Cu2Cd2O5 in Pna21 by PET-MAD, harmonic, on a structure that the potential relaxed and DFT didn't => MLIP ratio of the top to the bottom of the first phonon gap (1 if gapless) 1.04, ZPE (MLIP) 61.5 meV per atom, S_vib (298 K, MLIP) 199.8 J/(mol K)
Na3Np3SnS8 in R-3m by r2SCAN meta-GGA => energy above the ground-state hull 41 meV per atom, cohesive energy 4.51 eV atom⁻¹, density of states at the Fermi energy 0.31 per eV per atom, bare Sommerfeld coefficient 11.1 mJ/(mol K²), calculated density 5.13 g/cm3, SOC-corrected formation energy -1.593 eV atom⁻¹
cotunnite strontium difluoride (SrF2) by r2SCAN, harmonic => band-edge frequency ratio f_upper/f_lower of the first phononic bandgap calculated with r2SCAN (1 if no gap exists) 1, DFT-r2SCAN zero point energy 39.7 meV per atom, harmonic vibrational entropy at 298 K from r2SCAN 84.3 J/(mol K) [lab value: SrF2 (Fm-3m): standard entropy 82.1 J/(mol K) (298 K)]
LaSbTe3 in Cmcm by PET-MAD, harmonic, on a structure that the potential relaxed and DFT didn't => MLIP ratio of the top to the bottom of the first phonon gap (1 if gapless) 1, ZPE (MLIP) 16.6 meV per atom, S_vib (298 K, MLIP) 241.0 J/(mol K)
La2MgRuO6 in R-3 by r2SCAN meta-GGA => phonon contribution to the entropy (T = 50 K) 17 J/(mol K), phonon contribution to the entropy (T = 100 K) 59 J/(mol K), phonon contribution to the entropy (T = 200 K) 146 J/(mol K), phonon contribution to the entropy (T = 298 K) 219 J/(mol K), phonon contribution to the entropy (T = 600 K) 373 J/(mol K), phonon contribution to the entropy (T = 1000 K) 496 J/(mol K)
YNiSi in P-6m2, in the unit cell of YAuSi by PBEsol+DMFT => linear specific heat coefficient γ 6.255 mJ/(mol K²)
B2O3-Al2O3-GeO2-SiO2 glass (19.8 mol% Al2O3, 19.8 mol% GeO2 and 14.9 mol% SiO2, balance B2O3) by r2SCAN+rVV10 (remark: a learned potential made the glass; the cells have voids) => vibrational entropy at 300 K 1.73 k_B per atom, zero-point energy (ZPE) 112 meV per atom
TaGaAl2 in I4/mmm by r2SCAN meta-GGA => energy above the ground-state hull 0.0 meV per atom, cohesive energy 4.84 eV atom⁻¹, density of states at the Fermi energy 0.13 per eV per atom, bare Sommerfeld coefficient 1.20 mJ/(mol K²), calculated density 8.09 g/cm3, SOC-corrected formation energy -0.345 eV atom⁻¹
amorphous Si73Ca27 oxide by r2SCAN+rVV10 (remark: a learned potential made the glass) => vibrational entropy at 300 K 1.89 k_B per atom, zero-point energy (ZPE) 94.6 meV per atom
CaTiSiO5 (calcium titanosilicate) in P21/c, element: Ca by a learned potential, harmonic, on a structure that the potential relaxed and DFT didn't => MLIP ratio of the top to the bottom of the first phonon gap (1 if gapless) 1.04, ZPE (MLIP) 83.1 meV per atom, S_vib (298 K, MLIP) 125.6 J/(mol K), calcium phonon band centre from a machine-learned interatomic potential 206 cm^-1, MLIP-predicted per-axis RMS thermal displacement of Ca atoms at 298 K 0.106 angstrom [lab value: standard entropy 126.3 J/(mol K) (titanite, 298 K)]
PbNb2S6 in P-31m, in the unit cell of PbRu2S6 by PBEsol+DMFT => linear specific heat coefficient γ 17.262 mJ/(mol K²)
Pt2NiAg3 in C2/m by PBEsol+DMFT => linear specific heat coefficient γ 15.978 mJ/(mol K²)
Mg2Pt3Al2 in R-3m by r2SCAN meta-GGA => energy above the ground-state hull 0.0 meV per atom, cohesive energy 4.95 eV atom⁻¹, density of states at the Fermi energy 0.20 per eV per atom, bare Sommerfeld coefficient 3.36 mJ/(mol K²), calculated density 9.99 g/cm3, SOC-corrected formation energy -0.972 eV atom⁻¹
AgAl3As2Te2 in P-4m2 by r2SCAN, harmonic => band-edge frequency ratio f_upper/f_lower of the first phononic bandgap calculated with r2SCAN (1 if no gap exists) 1.45, DFT-r2SCAN zero point energy 35.0 meV per atom, harmonic vibrational entropy at 298 K from r2SCAN 274.4 J/(mol K)
Si0.51Al0.49O1.05N0.47 glass by r2SCAN+rVV10 (remark: a learned potential made the glass) => vibrational entropy at 300 K 1.49 k_B per atom, zero-point energy (ZPE) 100 meV per atom
Pt4Si in P4/nmm by r2SCAN meta-GGA => energy above the ground-state hull 4 meV per atom, cohesive energy 5.96 eV atom⁻¹, density of states at the Fermi energy 0.45 per eV per atom, bare Sommerfeld coefficient 5.30 mJ/(mol K²), calculated density 17.45 g/cm3, SOC-corrected formation energy -0.453 eV atom⁻¹
Pt2ZrGa in Cmcm by r2SCAN meta-GGA => energy above the ground-state hull 34 meV per atom, cohesive energy 6.03 eV atom⁻¹, density of states at the Fermi energy 0.26 per eV per atom, bare Sommerfeld coefficient 2.44 mJ/(mol K²), calculated density 13.68 g/cm3, SOC-corrected formation energy -1.032 eV atom⁻¹
VO(OH)2 (oxovanadium(IV) hydroxide) in C2/c by r2SCAN+U+rVV10 => phonon contribution to the entropy (T = 50 K) 2.4 J/(mol K), phonon contribution to the entropy (T = 100 K) 12.6 J/(mol K), phonon contribution to the entropy (T = 200 K) 40.8 J/(mol K), phonon contribution to the entropy (T = 298 K) 67.8 J/(mol K), phonon contribution to the entropy (T = 600 K) 135.6 J/(mol K), phonon contribution to the entropy (T = 1000 K) 196.8 J/(mol K)
Ta2FeIr9 in P4/mmm by r2SCAN meta-GGA => energy above the ground-state hull 14 meV per atom, cohesive energy 7.58 eV atom⁻¹, density of states at the Fermi energy 0.53 per eV per atom, bare Sommerfeld coefficient 14.9 mJ/(mol K²), calculated density 20.48 g/cm3, SOC-corrected formation energy -0.520 eV atom⁻¹
W2Mn5AlB2 in P4/mbm by r2SCAN meta-GGA => energy above the ground-state hull 133 meV per atom, cohesive energy 4.96 eV atom⁻¹, density of states at the Fermi energy 0.53 per eV per atom, bare Sommerfeld coefficient 12.6 mJ/(mol K²), calculated density 10.21 g/cm3, SOC-corrected formation energy -0.150 eV atom⁻¹
Rb3Pu2ZrSe6 in C2/m by r2SCAN+rVV10 => energy above the ground-state hull 12 meV per atom, cohesive energy 4.41 eV atom⁻¹, density of states at the Fermi energy 0.49 per eV per atom, bare Sommerfeld coefficient 13.8 mJ/(mol K²), calculated density 6.01 g/cm3, SOC-corrected formation energy -1.711 eV atom⁻¹
TiCoNiPt in Pmmm by r2SCAN meta-GGA => energy above the ground-state hull 12 meV per atom, cohesive energy 5.51 eV atom⁻¹, density of states at the Fermi energy 0.29 per eV per atom, bare Sommerfeld coefficient 2.76 mJ/(mol K²), calculated density 11.78 g/cm3, SOC-corrected formation energy -0.571 eV atom⁻¹
SrCe3S6 in P21/m by r2SCAN+rVV10 => energy above the ground-state hull 41 meV per atom, cohesive energy 5.66 eV atom⁻¹, density of states at the Fermi energy 1.07 per eV per atom, bare Sommerfeld coefficient 25.3 mJ/(mol K²), calculated density 4.51 g/cm3
Ba5ZnI4 in I4/m by r2SCAN+rVV10 => energy above the ground-state hull 0.0 meV per atom, cohesive energy 3.17 eV atom⁻¹, density of states at the Fermi energy 0.61 per eV per atom, bare Sommerfeld coefficient 14.4 mJ/(mol K²), calculated density 4.98 g/cm3, SOC-corrected formation energy -1.302 eV atom⁻¹
Sn0.52In0.48O1.76 glass by r2SCAN+rVV10 (remark: a learned potential made the glass) => vibrational entropy at 300 K 2.50 k_B per atom, zero-point energy (ZPE) 65.1 meV per atom
Si0.56Zr0.24Al0.2O1.63N0.18 glass by r2SCAN+rVV10 (remark: a learned potential made the glass) => vibrational entropy at 300 K 1.79 k_B per atom, zero-point energy (ZPE) 93.7 meV per atom
YRhCd4 in F-43m by PBEsol+DMFT => linear specific heat coefficient γ 0.330 mJ/(mol K²)
BiMgAlS4 in P4/nnc by a learned potential, harmonic, at constant volume, without any electrons' part, on a structure that the potential relaxed and DFT didn't => lattice specific heat Cv at 298 K (harmonic phonons, ML potential) 154.7 J/(mol K)
Cu5ZnAl in Cmcm by r2SCAN meta-GGA => energy above the ground-state hull 96 meV per atom, cohesive energy 3.56 eV atom⁻¹, density of states at the Fermi energy 0.28 per eV per atom, bare Sommerfeld coefficient 4.62 mJ/(mol K²), calculated density 7.61 g/cm3
NbWSSe3 in P3m1 by PBEsol+DMFT => linear specific heat coefficient γ 7.980 mJ/(mol K²)
ZrNiZn4 in Cmcm, double counting: fixed, bands: pbesol, kelvin: 600 by PBEsol+DMFT at 600 K with a fixed double counting => magnetic-ion share of the DMFT DOS at the gap edge where that share is smaller (0 if gapless or if a wide band sets the gap) 0.00 %, electronic heat capacity coefficient by DMFT 7.2 mJ/(mol K²)
AlTiO2(BO3) in P21/c by r2SCAN+U, harmonic, at constant volume => harmonic isochoric heat capacity at 298 K from r2SCAN with a Hubbard U correction 124.8 J/(mol K)